First-principles data

We ran DFT-r2SCAN on Zn<sub>8</sub>Ga<sub>4</sub>TaSb<sub>3</sub>N<sub>16</sub> (space group P1) and found that its cell volume V (Z = 1) is 397.8 Å³.
When CuBeSe2 (space group I-42d) is calculated with DFT-PBEsol, the unit cell volume (16 atoms) is 292.0 Å³ and the volume per atom is 18.25 Å³.
We ran AM05 on Li2SiO3 (space group Cmc21) and found that its unit-cell volume is 239.5 Å³, its number of formula units Z is 4 and its volume per atom is 9.980 Å³.
When ordered Ba0.5Sr0.5HfO3 (space group Fm-3m) is calculated with DFT-r2SCAN, the unit cell volume is 565.8 Å³ and the number of atoms in the cell is 40.
We ran DFT-r2SCAN on CrNi<sub>5</sub> (space group F-43m) (remark: not the ground state) and found that its volume of the conventional unit cell is 278.2 Å³, its number of atoms in the cell is 24 and its volume per atom is 11.59 Å³.
We ran DFT-r2SCAN on In<sub>2</sub>Al<sub>3</sub>As<sub>4</sub>Sb (space group Cm) and found that its unit cell volume is 522.9 Å³ and its number of formula units Z is 2.
We ran DFT-r2SCAN on Y<sub>2</sub>Co<sub>2</sub>SiGe (space group Imma) and found that its volume of the conventional unit cell is 426.0 Å³ and its number of formula units Z is 4.
We ran MACE-MPA-0 (machine-learned potential) on strontium stannate (space group P6<sub>3</sub>/mmc) and found that its unit cell volume is 157.0 Å³, its number of formula units Z is 2 and its volume per atom is 15.70 Å³.
We ran DFT-PBEsol on half-Heusler ScPdBi (space group F-43m) and found that its unit cell volume (12 atoms) is 265.1 Å³.
We ran r2SCAN+rVV10 on cobalt digermanide (space group Pnnm) and found that its conventional cell volume is 88.93 Å³ and its number of atoms in the cell is 6.
When NbV<sub>4</sub>B<sub>6</sub> (space group Cmmm) is calculated with DFT-r2SCAN, the volume of the conventional unit cell (Z = 2) is 199.8 Å³.
When MgGa<sub>2</sub>HfO<sub>6</sub> (space group R3) is calculated with MACE-MPA-0 (machine-learned potential), the volume of the unit cell (hexagonal axes) is 325.2 Å³ and the number of atoms in the cell is 30.
When Ti<sub>2</sub>Rh<sub>4</sub>SiGe (space group Cmmm) is calculated with WC, the unit cell volume (16 atoms) is 221.0 Å³.
We ran DFT-HSE06 on MgCd<sub>2</sub>Se<sub>2</sub>Te (space group Cm) and found that its unit-cell volume (12 atoms) is 364.4 Å³.
When RuRh<sub>5</sub>Ga<sub>6</sub> (space group Immm) is calculated with DFT-r2SCAN, the cell volume V is 323.8 Å³ and the number of formula units Z is 2.
When ScIr<sub>2</sub>Ga<sub>2</sub> (space group I4/mmm) is calculated with DFT-r2SCAN, the unit cell volume (10 atoms) is 169.2 Å³.
When Au<sub>2</sub>In (space group Fd-3m) is calculated with DFT-PBEsol, the unit cell volume is 474.0 Å³ and the number of formula units Z is 8.
We ran SevenNet-0 (machine-learned potential) on InAl<sub>5</sub>N<sub>6</sub> (space group Cm) and found that its unit cell volume (24 atoms) is 274.8 Å³ and its volume per atom is 11.45 Å³.
When HfV (space group P-6m2) is calculated with PET-OMat-S (machine-learned potential), the conventional cell volume (2 atoms) is 36.65 Å³.
When GaVO4 (space group F-43m) is calculated with PET-OMAD-S (machine-learned potential), the cell volume V (Z = 4) is 534.4 Å³.
We ran DFT-r2SCAN on SrCuTeF (space group P4/nmm) and found that its unit cell volume is 165.5 Å³, its number of formula units Z is 2 and its volume per atom is 20.68 Å³.
When PtSi<sub>2</sub> (space group Cmce) is calculated with DFT-r2SCAN, the volume of the unit cell is 186.0 Å³, the number of formula units Z is 4 and the volume per atom is 15.50 Å³.
We ran DFT-PBE on LuAgOS (space group I-4m2) and found that its volume of the unit cell is 283.0 Å³ and its number of atoms in the cell is 16.
When InGa5P5Sb (space group P3m1) is calculated with DFT-HSE06, the unit cell volume (Z = 1) is 271.1 Å³.
We ran DFT-PBEsol on bismuth sodium titanate (space group Imm2) and found that its unit cell volume is 228.0 Å³, its number of formula units Z is 2 and its volume per atom is 11.40 Å³.
We ran DFT-PBE on lutetia (space group C2/m) and found that its cell volume (20 atoms) is 309.2 Å³.
We ran DFT-PBEsol on defect chalcopyrite cadmium thioaluminate and found that its cell volume V (14 atoms) is 309.4 Å³.
We ran PBE+D3 on KNa2AgO2 (space group I4mm) and found that its unit cell volume (Z = 2) is 220.5 Å³.
When HfNb<sub>3</sub>Si<sub>2</sub>C<sub>6</sub> (space group P3m1) is calculated with SOGGA11, the unit cell volume is 157.9 Å³, the number of atoms in the cell is 12 and the volume per atom is 13.16 Å³.
We ran DFT-r2SCAN on ScIrSn (space group P-62m) and found that its unit cell volume is 169.7 Å³ and its number of atoms in the cell is 9.
When Ge2Sn (space group Imm2) is calculated with DFT-r2SCAN, the cell volume V (12 atoms) is 320.6 Å³.
We ran DFT-r2SCAN on CoNi<sub>15</sub>Zn<sub>4</sub> (space group P4/mmm) and found that its cell volume is 218.6 Å³, its number of atoms in the cell is 20 and its volume per atom is 10.93 Å³.